DFT results

DFT-PBEsol run on FeIr2Cd3 (P4/mmm) (remark: not the ground state) finished: cell volume = 95.28 Å³, number of formula units Z = 1
DFT-PBE run on Si₃C (R3m) finished: conventional cell volume (hexagonal axes, Z = 3) = 178.0 Å³
DFT (LDA) run on CaZn₄Cu (Cmmm) finished: conventional cell volume = 184.8 Å³, number of formula units Z = 2, volume per atom = 15.40 Å³
HSE06+D3 run on As₁₆S₁₇ (P2) finished: unit cell volume = 796.9 Å³, number of atoms in the cell = 33
DFT-PBEsol run on alpha′-Ag₃In (Pm-3m) finished: cell volume (Z = 1) = 70.67 Å³
r2SCAN+U run on BaBe2CoF8 (C2/m) finished: cell volume (Z = 2) = 325.2 Å³
vdW-DF-cx run on KMgLaMoO₆ (F-43m) finished: cell volume V (Z = 4) = 490.8 Å³
SevenNet-l3i5 (machine-learned potential) run on K₂CaSn₂S₄ (C2/m) finished: unit cell volume (18 atoms) = 579.6 Å³